Simulation summary

| formula | space group | theory | remark | result |
|---|---|---|---|---|
| Cd2SeTe | R-3m | PET-MAD-S 1.6 (machine-learned potential) | - | volume of the unit cell (hexagonal axes) 306.4 Å³; number of formula units Z 3; volume per atom 25.53 Å³ |
| InRhIrTa | I-4m2 | r²SCAN-L | - | unit cell volume (Z = 2) 130.9 Å³; volume per atom 16.36 Å³ |
| CoLi3O4 | Cmmm | HISS | not the ground state | volume of the conventional unit cell 125.5 Å³; number of atoms in the cell 16 |
| SnPtBa | P213 | r²SCAN | - | volume of the unit cell (Z = 4) 365.4 Å³ |
| D03 GaFe3 | Fm-3m | TPSS | - | unit-cell volume 185.0 Å³; number of atoms in the cell 16; volume per atom 11.56 Å³ |
| Sn2RuH6 | Fm-3m | r²SCAN+rVV10 | - | conventional cell volume (Z = 4) 385.6 Å³ |
| Hf2CaN2 | R-3m | r²SCAN | - | unit cell volume (hexagonal axes) 229.5 Å³; number of formula units Z 3 |
| InAl2N3 | P-3m1 | PET-OMat-S (machine-learned potential) | - | unit cell volume 59.56 Å³; number of formula units Z 1 |
| ZnMn2As2 | P-3m1 | r²SCAN | - | conventional cell volume 97.50 Å³; number of atoms in the cell 5; volume per atom 19.50 Å³ |
| PbSn3Mo4O16 | R3 | HSE | - | volume of the unit cell (hexagonal axes) 1291 Å³; number of formula units Z 3 |
| FeMn3S6 | R-3 | r²SCAN+rVV10 | - | unit-cell volume (hexagonal axes) 520.2 Å³; number of atoms in the cell 30 |
| LiTaIrAl | F-43m | LDA | - | cell volume (16 atoms) 222.6 Å³; volume per atom 13.92 Å³ |
| Ag3Au2Pt4 | C2/m | r²SCAN | - | volume of the unit cell (Z = 2) 293.7 Å³ |
| Zn14As2S17 | Amm2 | r²SCAN+rVV10 | - | cell volume (132 atoms) 2744 Å³; volume per atom 20.79 Å³ |
| Au2RuO6 | C2/m | r²SCAN | - | unit-cell volume 652.0 Å³; number of formula units Z 4 |
| TaN | P63/mmc | GGA-PBEsol | - | conventional cell volume (4 atoms) 41.86 Å³; volume per atom 10.47 Å³ |